Calculated properties

crystal	space group	functional	result
α-N	Pa-3	DFT-LDA	conventional cell volume (8 atoms) 137.8 Å³
zinc thioaluminate (ZnAl2S4)	I-4	r2SCAN meta-GGA	conventional cell volume (Z = 2) 292.0 Å³
KRuO3	P4/mmm	DFT (PBEsol)	conventional cell volume (Z = 1) 57.32 Å³
Ni3Au2Ga2	R-3m	r2SCAN meta-GGA	conventional cell volume (hexagonal axes) 292.0 Å³; number of atoms in the cell 21
Rb2NaKH4	Cmmm	revPBE0	conventional cell volume 391.5 Å³; number of formula units Z 2
CdSn2ZnTe4	C2/m	DFT-LDA	conventional cell volume 437.8 Å³; number of atoms in the cell 16; volume per atom 27.36 Å³
AgAlSe2	P3m1	r2SCAN+D3(BJ)	conventional cell volume 83.97 Å³; number of atoms in the cell 4
Ag2Al2Se3S	C2	DFT (PBEsol)	conventional cell volume 369.4 Å³; number of formula units Z 2